Computed values

Mg2ZnBN3 (space group P6_3/mmc, no. 194) was studied in r²SCAN, where its total magnetic moment equals 0.00 μB per formula unit.
Within rev-vdW-DF2, CsSbO3 (space group R-3, no. 148) is found to have a net moment of 0.00 μB/formula unit.
Within r²SCAN+U, K2BeFeF6 (space group I4/mmm, no. 139) is found to have a magnetic moment of 0.00 μB/formula unit.
Within r²SCAN, CoAl3Si2O10 (space group Pca21) is found to have a net magnetic moment per formula unit of 0.00 μB.
Within r²SCAN, Ba2SiSe4 (space group P2_1/m, no. 11) is found to have a magnetic moment of 0.00 μB per formula unit.
Within GGA-PBEsol, LiAgPbMnCl6 (space group R3, no. 146) (remark: another spin order may be lower) is found to have a net magnetic moment of 5.0 μB/formula unit.
Within BEEF-vdW, CaRhP (space group Pnma) is found to have a net magnetic moment per formula unit of 0.00 μB.
Within GGA-PBE, SrFePbBi (space group I4/mmm, no. 139) is found to have a net moment per formula unit of 0.00 μB.